Computed values

HSE06+SOC predicts that electrons in Mg2B2O5 [P-1] has a Seebeck coefficient at 900 K (doping 1e+18 per cm³) of -544 μV/K, a Seebeck coefficient at 900 K (doping 1e+19 per cm³) of -347 μV/K and a Seebeck coefficient at 900 K (doping 1e+20 per cm³) of -164 μV/K.
r2SCAN and HSE06 gives Ca1 Cu2 F6 [C2/m, No. 12] a highest polar longitudinal frequency of 592 cm-1.
r2SCAN+SOC predicts that hole-type charge carriers in Cu2 Hg1 In2 S5 [Cm, No. 8] (remark: The undoped crystal's own electrons and holes change the coefficient by 10 μV/K or more up to 10¹⁹ per cm³ at 300 K, up to 10²⁰ at 600 K and up to 10²⁰ at 900 K, and the second set's often at heavier doping and lower temperature too. Those values, of which some even have their sign reversed, hang on the gap, and on giving electrons and holes the same relaxation time. r2SCAN can close a real gap) has a Seebeck coefficient at 300 K (doping 1e+18 per cm³) of -25 μV/K, a Seebeck coefficient at 300 K (doping 1e+19 per cm³) of 114 μV/K, a Seebeck coefficient at 300 K (doping 1e+20 per cm³) of 122 μV/K and a Seebeck coefficient at 300 K (doping 1e+21 per cm³) of 44 μV/K.
r2SCAN meta-GGA predicts that Sc in dilute solid solution in Pt2Si (diplatinum silicide) [I4/mmm, No. 139] (remark: it replaces Si) has a heat of solution at saturation of 1.64 eV and a change of volume of 9.5 Å³ per solute atom.
r2SCAN meta-GGA predicts that Ag1 Au9 Cr2 [P4/mmm, No. 123] has a magnetisation of 0.51 T and a spin polarisation at Fermi level of -24 %.
r2SCAN meta-GGA predicts that Al1 Co1 Cu1 Ni1 [F-43m, No. 216] has a unscreened plasma energy of free electrons of 4.87 eV, a lowest plasmon of 16.34 eV, a plasmonic quality −ε1/ε2 at 633 nm of 0.67, a sunlight absorbed by an opaque piece of 35 %, a daylight through a 10 nm film of 31 % and a mean interband ε2 from 800 to 2500 nm of 43.
GGA-PBEsol predicts that Al3 Pt1 Sr1 [I4mm, No. 107] (remark: without LO-TO splitting) has a top optical phonon of 316 cm-1.
r2SCAN with HSE06 band edges predicts that the H_i defect in Ba1 Ge1 O6 Te1 [P-6c2, No. 188] (remark: further charges may be stable) has a zero phonon line (hole capture at charge -1) of 3.96 eV, a relaxation energy (hole capture at charge -1) of 1.28 eV, a mean phonon energy (hole capture at charge -1) of 53 meV, a lower bound on the Huang Rhys factor (hole capture at charge -1) of 24.0, a classical barrier to nonradiative capture (hole capture at charge -1) of 1.40 eV and an emission peak if radiative (hole capture at charge -1) of 2.68 eV.
r2SCAN meta-GGA predicts that Ag1 F7 Rb3 [P4/mbm, No. 127] has a volume of 18 Å³/atom.
r2SCAN meta-GGA predicts that As in dilute solid solution in LaAlGe (lanthanum aluminum germanide) [I4_1md, No. 109] (remark: it replaces Ge; with a chemical potential of -1.18 eV for the replaced atom) has a heat of solution from its element of -1.39 eV.
r2SCAN+rVV10 predicts that C14H12N2O4S [P21] has an electron density of states mass of 8.4 m_e, an effective density of conduction states at 300 K of 6.1e+20 per cm³, a distance to the next conduction band of 0.10 eV, a hole mass of 10 m_e, a hole density of states mass of 7.8 m_e and an effective density of valence states at 300 K of 5.5e+20 per cm³.
r2SCAN meta-GGA predicts that a random substitutional alloy of Sr4Ir0.25Rh0.75O6 [R-3c, No. 167] has a volume of 15 Å³/atom.
r2SCAN+rVV10 predicts that Al4 P6 S18 [C2, No. 5] has a calculated non-polar reference's band gap of 2.12 eV.
r2SCAN meta-GGA predicts that Ag1 Al4 Zn7 [P-3m1, No. 164] has an interband ε2 (3 eV) of 13 and an interband ε2 (5 eV) of 1.8.
r2SCAN meta-GGA gives Li4 P2 Ra1 [R-3m, No. 166] a hole mass (in the ab plane) of 0.68 m_e and a hole mass (along c) of 1.8 m_e.
r2SCAN+U+SOC gives Ni1 O6 Sr1 Te1 [P312, No. 149] (remark: The holes are so heavy that they may hop rather than move in bands, which the calculation assumes) a undoped conductivity over relaxation time (900 K) of 7.8e-05 ×10¹⁸ per Ω m s.
r2SCAN+U predicts that Co1 F5 In1 [C2/c, No. 15] has an isochoric specific heat at 298 K of 0.555 J/(g K).
r2SCAN+U gives Ac4 Li1 O12 Ti3 [P-1, No. 2] a largest spin moment within a sphere of 0.62 μB.
r2SCAN+rVV10 predicts that Ge1 Se1 Te1 [P1, No. 1] has an energy of formation of -0.1 eV/atom.
r2SCAN meta-GGA gives Ge1 La4 Sb1 [P2_1/m, No. 11] a volume of 33 Å³/atom.
r2SCAN meta-GGA predicts that the Ca1 Co1 Si2(010) surface [Cmcm, No. 63] (spin-unpolarized) has a work function of 2.6 eV.
PET-MAD corrected by r2SCAN+U, by classical dynamics predicts that F6 Pb1 Rb2 Sr1 [P2_1/c, No. 14] (element: F, temperature: 800, vacancies: 0) has an activation energy of F's diffusion in the perfect crystal, in dynamics under a potential corrected by DFT of 0.93 eV.
r2SCAN+U gives Fe2 Mg3 O5 [P-1, No. 2] a calculated least direct gap of 2.65 eV.
r2SCAN+U gives Ca3 Mn3 O24 Sr5 Ti5 [P1, No. 1] an electrons per atom (filled shells, Mn 3d) of 4.8, a band centre from the valence band top (filled shells, Mn 3d) of -4.12 eV, an electrons per atom (filled shells, Ti 3d) of 1.9, a band centre from the valence band top (filled shells, Ti 3d) of -3.24 eV, an electrons per atom (filled shells, O 2p) of 5.1 and a band centre from the valence band top (filled shells, O 2p) of -2.23 eV.
r2SCAN meta-GGA predicts that O6 Pb2 Re1 Tc1 [Imma, No. 74] has a volume of 14 Å³/atom.
r2SCAN+rVV10 gives Cs3 H6 K1 Tl2 [P-3m1, No. 164] a nearest neighbours (Tl–H) of 2.02 Å, a nearest neighbours (K–H) of 2.63 Å and a nearest neighbours (Cs–H) of 3.25 Å.
r2SCAN+rVV10 predicts that Bi1 Cl6 Pd1 [C2/m, No. 12] has a band centre from the valence band top (filled shells, Cl 3p) of -2.88 eV.
MACE-MPA-0 (machine-learned potential) predicts that Al2 Rh2 Si1 [P-3m1, No. 164] (remark: without LO-TO splitting) has a top optical phonon of 310 cm-1.
r2SCAN+rVV10 gives Sr3CaS4 [Cmmm] (at 300 K) a lattice thermal conductivity (a) of 8.6 W/(m K), a lattice thermal conductivity (b) of 7.8 W/(m K) and a lattice thermal conductivity (c) of 10 W/(m K).
r2SCAN meta-GGA gives Hf1 S8 Y6 [Fm-3m, No. 225] an interband ε2 (3 eV) of 1.1 and an interband ε2 (5 eV) of 2.8.
r2SCAN meta-GGA gives BeP2N4 (beryllium phosphorus nitride) [R-3, No. 148] a distance to the next valence band of 0.33 eV.
r2SCAN+U+rVV10 predicts that Br3 Co1 Li1 [Ama2, No. 40] has a hole density of states mass of 3.9 m_e, an effective density of valence states at 300 K of 2e+20 per cm³ and a distance to the next valence band of its spin of 0.01 eV.